Simulation summary

r2SCAN+U, scaled to measurement gives Ca4ZnO5 (I4) a r2SCAN+U-derived photon energy of Mn(II) emission of 1.81 eV.
r2SCAN+U, scaled to measurement predicts that Sr2CaF6 (P-3m1) has a r2SCAN+U-derived photon energy of Mn(II) emission of 2.33 eV.